Calculations on intermetallic Ru2CuSn (space group Pm, monoclinic) with r2SCAN meta-GGA yield a unit cell volume of 1171 Å³ and a number of atoms in the cell of 80.
Calculations on NbCoP2 (space group Pnma) with r2SCAN meta-GGA yield a unit cell volume of 215.7 Å³ and a number of atoms in the cell of 16.
Calculations on InB3N4 (space group Imm2, orthorhombic) with PBE+D3(BJ) yield a cell volume V of 183.5 Å³ and a number of atoms in the cell of 16.
Calculations on HfRhPdGa (space group F-43m) with r2SCAN meta-GGA yield a volume of the conventional unit cell (16 atoms) of 252.6 Å³ and a volume per atom of 15.79 Å³.
Calculations on tungsten iridium phosphide (WIr5P) (space group P4/mmm, tetragonal) with r2SCAN meta-GGA yield a cell volume V (7 atoms) of 101.1 Å³.
Calculations on yttrium silver manganese oxide (YAgMnO4) (space group Pbcm, orthorhombic) with PBE+U yield a unit cell volume (Z = 4) of 352.0 Å³.
Calculations on Y3Rh8In (space group R3m) with r2SCAN meta-GGA yield a volume of the unit cell (hexagonal axes) of 622.4 Å³ and a number of atoms in the cell of 36.
Calculations on KScSn2O6 (space group Amm2) with MACE-MPA-0 (machine-learned potential) yield a volume of the unit cell of 277.1 Å³, a number of formula units Z of 2 and a volume per atom of 13.85 Å³.
Calculations on gamma-Si3N4 (space group Fd-3m) with PBE+D3(BJ) yield a volume of the unit cell of 462.6 Å³, a number of formula units Z of 8 and a volume per atom of 8.260 Å³.
With r2SCAN meta-GGA, we obtain for stannic oxide (SnO2) (space group P6_422, hexagonal) a cell volume (9 atoms) of 204.6 Å³.
With GGA-PBEsol, we obtain for zirconium tungsten nitride (Zr4W3N7) (space group C2/m, monoclinic) a conventional cell volume of 310.3 Å³ and a number of atoms in the cell of 28.
Calculations on GaSiO2N (space group C2/m, monoclinic) with r2SCAN meta-GGA yield a unit cell volume (20 atoms) of 188.0 Å³.
Calculations on rubidium mercury telluride (Rb2HgTe) (space group Fm-3m, cubic) with r2SCAN meta-GGA yield a cell volume of 642.0 Å³ and a number of formula units Z of 4.
Calculations on Hf12TiAl3 (space group P4/mmm) with r2SCAN meta-GGA yield a unit cell volume (16 atoms) of 327.4 Å³.
With GGA-PBEsol, we obtain for elpasolite (dipotassium sodium aluminum hexafluoride) a unit cell volume (40 atoms) of 535.6 Å³.
With GGA-PBE, we obtain for calcia (CaO) a conventional cell volume (Z = 4) of 113.3 Å³.
Calculations on mercury(I) iodide (HgI) (space group I4/mmm, tetragonal) with r²SCAN+rVV10 yield a unit-cell volume (8 atoms) of 284.3 Å³ and a volume per atom of 35.54 Å³.
Calculations on silver palladium oxide (Ag2PdO3) (space group R3c, rhombohedral) with r2SCAN meta-GGA yield a unit cell volume (hexagonal axes) of 961.9 Å³ and a number of formula units Z of 12.
With r2SCAN meta-GGA, we obtain for CuMg2InSe4 (space group Cm) a cell volume V (16 atoms) of 407.4 Å³.
Calculations on niobium dioxide fluoride (NbO2F) (space group Cc, monoclinic) with r²SCAN+rVV10 yield a cell volume of 219.8 Å³ and a number of formula units Z of 4.
With MACE-MPA-0 (machine-learned potential), we obtain for ordered Hg0.5Zn0.5S0.25Se0.75 (space group R3m, rhombohedral) a conventional cell volume (hexagonal axes, 24 atoms) of 628.5 Å³.
Calculations on NaMnCl3 (space group P-6c2) with r²SCAN+U yield a unit cell volume of 245.4 Å³, a number of atoms in the cell of 10 and a volume per atom of 24.54 Å³.
With PBE+D3(BJ), we obtain for In4S3Te3 (space group Cm, monoclinic) a cell volume of 541.3 Å³ and a number of formula units Z of 2.
Calculations on lithium gallium aluminum germanide (Li4Ga3AlGe4) (space group P-4m2, tetragonal) with GGA-PBEsol yield a volume of the conventional unit cell of 210.0 Å³ and a number of formula units Z of 1.
Calculations on intermetallic CoIr4 (space group I4/m, tetragonal) with r2SCAN meta-GGA yield a cell volume V of 136.5 Å³, a number of atoms in the cell of 10 and a volume per atom of 13.65 Å³.
Calculations on Sr4BiTe2Br (space group I4/mmm, tetragonal) with MACE-MPA-0+D3(BJ) (machine-learned potential) yield a conventional cell volume (Z = 2) of 579.2 Å³.
Calculations on NbAu2 (space group Immm) with SCAN yield a unit cell volume (6 atoms) of 101.9 Å³.
Calculations on C13H13NO3 (space group P21) with r²SCAN+rVV10 yield a unit cell volume of 533.4 Å³ and a number of atoms in the cell of 60.
Calculations on vanadium ruthenium phosphide (V7Ru6P8) (space group P6/m, hexagonal) with GGA-PBE yield a unit-cell volume (Z = 1) of 281.0 Å³.
Calculations on MgGeTi2O6 (space group R3, rhombohedral) with SevenNet-l3i5 (machine-learned potential) yield a conventional cell volume (hexagonal axes, Z = 3) of 342.3 Å³.
With GGA-PBE, we obtain for BAlAs2 (space group P3m1) a volume of the unit cell (Z = 1) of 74.58 Å³.
Calculations on intermetallic Zr4Al2Pb (space group Cmmm, orthorhombic) with r2SCAN meta-GGA yield a unit cell volume of 292.0 Å³ and a number of atoms in the cell of 14.